First-principles data

| Crystal | Symmetry | measured | Functional | B0 [GPa] |
|---|---|---|---|---|
| antifluorite diberyllium boride | - | bulk modulus 152 GPa (ceramic, contains BeO and BeB2 impurities, some porosity) | r²SCAN | 148 |
| MgPd5Te | P4/mmm, tetragonal | - | r²SCAN | 135 |
| barium nickel tetrafluoride | Cmc21, orthorhombic | - | r2SCAN+U | 63 |
| AlBr4Cl2Sc | C2, monoclinic | - | r2SCAN+rVV10 | 17 |